Formula & Space group & Case & Theory & Result \\
\hline
P-6m2 TaN(10-10) on P4/nmm LaCuOS(001) & - & - & r²SCAN+rVV10 & shortest distance across 1.95 Å; interface dipole 0.99 eV \\
Ba4In2Te2Se5 & P4/mbm & Ni on In's site, in the growth that favours it most & r²SCAN+rVV10 with HSE06 band edges & formation energy with Fermi level at valence band top (charge -3) 6.95 eV \\
GeAsSe & Pnna, #52 & - & rev-vdW-DF2 & mean electron mass 0.33 m_e \\
ZnBeTe2 & I-42d, #122 & (110) surface plane & HSE06, as a correction to r²SCAN+rVV10 & surface ionisation energy by HSE06 5.62 eV; surface electron affinity by HSE06 at the most stable face 2.94 eV \\
wolframite InTaO4 & - & - & r2SCAN & mean longitudinal polar phonon 75 meV \\
AgIBr & P-1, #2 & - & r²SCAN+rVV10 & electrons per atom (filled shells, Ag 4d) 9.9; band centre from the valence band top (filled shells, Ag 4d) -2.90 eV; electrons per atom (filled shells, I 5p) 5.0; band centre from the valence band top (filled shells, I 5p) -2.57 eV; electrons per atom (filled shells, Br 4p) 5.5; band centre from the valence band top (filled shells, Br 4p) -2.76 eV \\
Ag4Ni2F9 & C2/c, #15 & - & r²SCAN+U & electrons per atom (filled shells, Ag 4d) 9.8; band centre from the Fermi level (filled shells, Ag 4d) -1.56 eV; electrons per atom (filled shells, Ni 3d) 8.1; band centre from the Fermi level (filled shells, Ni 3d) -2.81 eV; electrons per atom (filled shells, F 2p) 5.7; band centre from the Fermi level (filled shells, F 2p) -4.05 eV \\
AgAuO2 & P2_1/c, #14 & - & r2SCAN & net moment 0.00 μB/atom \\